DFT results

## C14 TbMg2
DFT-PBE results
conventional cell volume: 313.2 Å³
number of atoms in the cell: 12

## tetragonal TaZnAl2 (space group I-4m2)
WC results
volume of the unit cell: 122.9 Å³
number of formula units Z: 2

## Al2PSb (space group I-42d)
DFT-HSE06 results
cell volume (16 atoms): 391.7 Å³

## rhombohedral NiZrO3 (space group R-3)
r2SCAN+rVV10 results
unit cell volume (hexagonal axes, Z = 6): 337.4 Å³
volume per atom: 11.25 Å³

## Y2CS (space group R-3m)
vdW-DF3-opt1 results
unit cell volume (hexagonal axes): 221.8 Å³
number of formula units Z: 3

## orthorhombic BaCu2O3 (space group Cmmm)
PET-OMat-S (machine-learned potential) results
conventional cell volume (12 atoms): 185.9 Å³

## Cu2BeSnS4 (space group I-4)
DFT-r2SCAN results
cell volume: 293.8 Å³
number of atoms in the cell: 16

## monoclinic CsCdInTe3 (space group C2/c)
DFT-r2SCAN results
unit cell volume: 3979 Å³
number of formula units Z: 16
volume per atom: 41.45 Å³

## TaMn3C (space group Pm-3m)
DFT-r2SCAN results
volume of the unit cell: 57.05 Å³
number of formula units Z: 1
volume per atom: 11.41 Å³

## hexagonal InS (space group P63/mmc)
PET-OMat-S+D3(BJ) (machine-learned potential) results
unit cell volume (8 atoms): 210.6 Å³

## tetragonal ordered CdSe0.5Te0.5 (space group P-4m2)
MACE-MPA-0 (machine-learned potential) results
conventional cell volume (4 atoms): 133.4 Å³

## tetragonal TaTiPd2Cu2Al2 (space group P-4m2)
DFT-PBEsol results
unit-cell volume: 114.7 Å³
number of formula units Z: 1

## alpha-cristobalite SiO2
MACE-MPA-0+D3(BJ) (machine-learned potential) results
unit cell volume: 168.1 Å³
number of formula units Z: 4
volume per atom: 14.01 Å³

## hexagonal ZrSi2N4 (space group P6122)
DFT-r2SCAN results
volume of the unit cell (Z = 6): 477.1 Å³
volume per atom: 11.36 Å³

## cubic PtCu (space group Pm-3m)
DFT-PBEsol results
unit-cell volume: 26.50 Å³
number of atoms in the cell: 2

## triclinic Cd5Hg3O8 (space group P1)
SevenNet-l3i5+D3(BJ) (machine-learned potential) results
volume of the conventional unit cell: 232.0 Å³
number of formula units Z: 1

## trigonal CoNiW2Sb4 (space group P-3m1)
rMS-RPBEl results
unit cell volume: 146.6 Å³
number of atoms in the cell: 8
volume per atom: 18.32 Å³

## tetragonal Mg4HfZn5 (space group P4/mmm)
DFT-r2SCAN results
conventional cell volume: 173.1 Å³
number of formula units Z: 1

## trigonal PdGe2O6 (space group P-31m)
DFT-r2SCAN results
conventional cell volume: 86.94 Å³
number of atoms in the cell: 9

## tetragonal Ta3Ga2 (space group P4/mbm)
r2SCAN+rVV10 results
volume of the unit cell: 162.8 Å³
number of formula units Z: 2
volume per atom: 16.28 Å³

## D019 Ti3Sn (space group P63/mmc)
SevenNet-l3i5 (machine-learned potential) results
unit cell volume: 144.0 Å³
number of formula units Z: 2
volume per atom: 18.00 Å³

## rhombohedral NaPCO (space group R3m)
DFT (LDA) results
cell volume (hexagonal axes): 222.0 Å³
number of atoms in the cell: 12
volume per atom: 18.50 Å³

## skutterudite CeRu4P12
HSEsol results
unit cell volume (Z = 2): 506.9 Å³
volume per atom: 14.91 Å³

## tetragonal Cs5AgCl4 (space group I4/mmm)
r2SCAN+SOC results
cell volume: 896.5 Å³
number of atoms in the cell: 20